Calculated properties

Crystal; Symmetry; Case; Functional; Remark; Result
monoclinic K2 Li1 Np1 S4; P2/m; -; r2SCAN meta-GGA; -; "energy above hull (E_hull) 82 meV atom⁻¹; cohesive energy (E_coh) 3.98 eV per atom; crystal density 3.78 g/cm³; SOC-corrected formation energy -1.556 eV per atom"
hexagonal Al1 Fe1 Pt1; P63/mmc; -; HSE06 hybrid DFT; -; net magnetization 1.1 μB per atom
Nb2MoRu; P4/mmm; -; r2SCAN meta-GGA; -; "lightness in the CIE L*a*b* color space 84; CIELAB red-green coordinate a* 0.00; CIE 1976 b* coordinate 6; C* 6"
trigonal Br1 Ce2 Cl3 H2; P3m1; -; r2SCAN+rVV10; -; "EFG Vzz (Br) 2.52 ×10²¹ V/m²; asymmetry parameter η of the Br EFG tensor 0.11; Br NQCC (absolute value) 18.8 MHz; highest zero-field quadrupole resonance frequency of the Br nuclei 9.43 MHz"
hexagonal B1 Lu5 Si3; P63/mcm; -; r2SCAN meta-GGA; -; "interband imaginary permittivity ε″ at 3 eV 12; interband imaginary permittivity ε″ at 5 eV 7.5"
PdSe2; C2/c; neutral Pd vacancy, Pd-rich; r2SCAN meta-GGA; -; defect formation enthalpy ΔHf 2.1 eV
monoclinic Na3 Np1 Pu2 Se6; C2/m; -; r2SCAN+rVV10; -; "unsigned on-site spin magnetic moment (Np, w/ SOC) 3.55 μB; unsigned on-site spin magnetic moment (Pu, w/ SOC) 4.68 μB; net spin moment μS from a spin-orbit calculation 13.59 μB per formula unit"
tetragonal Ag1 Ba2 Ca1 Sr1; P4/mmm; -; r2SCAN meta-GGA; -; ρλ along the worst axis 41.8 ×10⁻¹⁶ Ω m²
trigonal Br6 Ce1 Mg1 Tl1; P-31c; -; r2SCAN+U; -; cerium site moment 1.01 μB
trigonal As2 C1 N1 Zr4; P-3m1; -; r2SCAN meta-GGA; -; "EFG Vzz (C) 0.21 ×10²¹ V/m²; asymmetry parameter η of the C EFG tensor 0.00; EFG Vzz (As) -2.30 ×10²¹ V/m²; asymmetry parameter η of the As EFG tensor 0.00; As NQCC (absolute value) 17.3 MHz; highest zero-field quadrupole resonance frequency of the As nuclei 8.64 MHz"
NiSi2(110) (Fm-3m) deposited on PtSn2(110) (Fm-3m); -; -; r2SCAN+rVV10; -; "work of separation per unit area 1.37 J/m²; shortest film–substrate distance 2.62 angstrom; Φ(NiSi2) − Φ(PtSn2) 0.12 eV"
Sc(H2PO4)3; R3c; -; r2SCAN meta-GGA; -; "dNN(H–O) 0.98 angstrom; dNN(P–O) 1.49 angstrom; dNN(Sc–O) 2.07 angstrom"
Ba5SnTe6; C2/m; Sn on Ba's site, site 4g at 0 0.33 0, in the growth that favours it most; r2SCAN+rVV10 with HSE06 band edges; further charges may be stable; "defect formation energy of the +1 charge state for EF at the valence band edge -0.25 eV; defect formation energy of the 0 charge state for EF at the valence band edge 0.15 eV"
tetragonal ordered Ge0.5Si0.5S2; I-4; sulfur-on-silicon antisite; DD-RSH-CAM; -; "(2-/-) double acceptor level above the valence band 2.76 eV; (2-/-) double acceptor level below the conduction band 1.57 eV"
rhombohedral In2 Mg3 Pd2; R-3m; -; r2SCAN meta-GGA; metallic, and in good metals electrons carry most of the heat; "B/G ratio 2.75; longitudinal sound velocity vL 4.21 km/s; shear-wave speed cs 2.08 km/s; mean sound speed 2.34 km/s; Debye temperature (ΘD) 260 K; glass limit of κ_lat 0.65 W m⁻¹ K⁻¹"
tetragonal Hf2 P2 Sc1; P4/mbm; -; r2SCAN meta-GGA; -; "lightness in the CIE L*a*b* color space 75; CIELAB red-green coordinate a* -1; CIE 1976 b* coordinate 3; C* 3"
rhombohedral Bi1 Mg2 O6 Sb1; R3; -; HSE06 hybrid DFT; -; theoretical band gap 3.6 eV
Zr2Sn; I4/mmm; -; HSE06 hybrid DFT; -; "elastic tensor component C13 73.90 GPa; elastic tensor component C33 182.9 GPa; elastic tensor component C44 84.39 GPa; VRH Poisson's ratio 0.265"
FePdAs; P21/m; gap: HSE06, wavelength: 193, period: 100, width: 30, height: 150; r2SCAN, with independent particles; -; "film n at 193 nm 1.75; imaginary part of the film's refractive index at 193 nm 1.93"
tetragonal Ga4 Ge1 Sb2 Te1; I-42m; chromium-on-gallium substitution; r2SCAN+rVV10 with HSE06 band edges; -; "no-phonon line energy for electron trapping by the defect in charge state 0 0.47 eV; lattice relaxation energy for electron capture by the 0 charge state 0.13 eV; average phonon energy for electron capture in charge state 0 18 meV; lower bound on the Huang–Rhys factor S for electron capture in charge state 0 7.4; classical activation energy for non-radiative electron capture by a centre of charge 0 0.21 eV; photoluminescence peak energy for radiative recombination of a conduction-band electron with the defect in charge state 0 0.33 eV"
cubic Ir4 Sn4 Sr3(110) slab; I-43m; terminated by a half-occupied layer of Sr, with Sn beneath; r2SCAN meta-GGA; -; Δz of surface Sr (positive away from the slab center) -0.15 angstrom
hexagonal Ga1 I3 O9; P63; conduction electrons; r2SCAN+SOC; -; "maximum power factor divided by relaxation time at 300 K 9.5 ×10¹⁰ W/(m K² s); maximum power factor divided by relaxation time at 600 K 11 ×10¹⁰ W/(m K² s); maximum power factor divided by relaxation time at 900 K 12 ×10¹⁰ W/(m K² s)"
AgCuGa2O4; P-6m2; -; r2SCAN meta-GGA; -; "energy above hull (E_hull) 31 meV atom⁻¹; cohesive energy (E_coh) 4.44 eV per atom; crystal density 6.81 g/cm³"
monoclinic C2H3KS3; P21/c; -; r2SCAN+rVV10; -; "vibrational free energy F_vib at T = 50 K 143 meV atom⁻¹; vibrational free energy F_vib at T = 100 K 140 meV atom⁻¹; vibrational free energy F_vib at T = 200 K 127 meV atom⁻¹; vibrational free energy F_vib at T = 298 K 107 meV atom⁻¹; vibrational free energy F_vib at T = 600 K 18 meV atom⁻¹; vibrational free energy F_vib at T = 1000 K -145 meV atom⁻¹"
rhombohedral Fe1 Ni6(11-20) slab; R-3; film 9.8 angstroms in thickness; PBEsol+DMFT; -; "maximum long-time d-shell magnetic moment in the paramagnetic phase 2.716 μB; instantaneous d-shell moment (maximum over sites) 2.877 μB"
tetragonal As4 La2 Mg1 Ni3; P-4m2; -; r2SCAN meta-GGA; -; density of states at the Fermi level 0.38 per eV per atom
tetragonal Al4 Mo3; I4/mmm; -; r2SCAN meta-GGA; -; "crystal density 6.180 g/cm³; mean nearest-neighbour (NN) spacing 2.682 angstrom; a-axis length 3.204 angstrom; lattice parameter c 20.72 angstrom; d_avg (Mo site to first-shell neighbours) 2.700 angstrom"
orthorhombic La5 Mg1 Zn6; Immm; -; r2SCAN meta-GGA; -; "ρλ along the worst axis 28.5 ×10⁻¹⁶ Ω m²; current spin polarization -11 %"
monoclinic Cu3 Fe2 O18 Se6; P21/c; -; r2SCAN+U; -; "EFG Vzz (Fe) 2.53 ×10²¹ V/m²; asymmetry parameter η of the Fe EFG tensor 0.27"
Cs2SeO3; P-3m1; -; r2SCAN meta-GGA; -; "hole effective mass in the ab plane 5.1 m0; effective mass of holes in the c direction 2.6 m0"
monoclinic Co3 F8 Rb2; C2/m; -; r2SCAN+U; -; net magnetization 0.7 μB per atom
orthorhombic Ba1 Cu2 Se2; Pnma; -; r2SCAN meta-GGA; -; "ω_max 197 cm⁻¹; average phonon frequency ⟨ω⟩ 114 cm⁻¹; TD derived from the average phonon frequency 220 K; widest phononic band gap 0 cm⁻¹; zero-point energy (ZPE) 21.3 meV atom⁻¹; mass-specific isochoric heat capacity at 298 K 0.287 J/(g K)"